| Formula | Space group | Functional | Result |
|---|---|---|---|
| Zn4S3Se | Cm | Stillinger-Weber (force field) | cell volume V 332.0 Å³; number of formula units Z 2 |
| PuPd₃C | Pm3̄m | MS-PBEl | volume of the conventional unit cell 78.59 Å³; number of formula units Z 1; volume per atom 15.72 Å³ |
| LiMo10N12 | P-31m | r2SCAN | cell volume 231.6 Å³; number of formula units Z 1 |
| MgAl₂Se₄ | I4̄2m | r2SCAN+rVV10 | cell volume 348.0 Å³; number of formula units Z 2 |
| Mn5Si3-type Zr₅Si₃ | P6₃/mcm | SevenNet-l3i5 (machine-learned potential) | conventional cell volume 310.8 Å³; number of atoms in the cell 16 |
| ordered Hg₀.₄Cd₀.₆Te₀.₂Se₀.₈ | Imm2 | r2SCAN+rVV10 | cell volume V (20 atoms) 595.2 Å³; volume per atom 29.76 Å³ |
| K₂PdS₂ | Pbam | PBEsol | volume of the unit cell 239.1 Å³; number of atoms in the cell 10 |
| ZnTe | P63mc | PBE | unit cell volume 236.0 Å³; number of formula units Z 4; volume per atom 29.50 Å³ |
| SrMn2F6 | P-31m | r2SCAN+U | volume of the conventional unit cell (9 atoms) 137.5 Å³ |
| Ta₂ZnAl | Amm2 | r2SCAN+SOC | conventional cell volume (8 atoms) 129.6 Å³ |
| uvarovite (Ca₃Cr₂Si₃O₁₂) | - | r2SCAN | unit cell volume 1728 Å³; number of atoms in the cell 160; volume per atom 10.80 Å³ |
| Na₂YHgF₈ | P1̄ | r2SCAN | volume of the conventional unit cell 160.0 Å³; number of atoms in the cell 12; volume per atom 13.33 Å³ |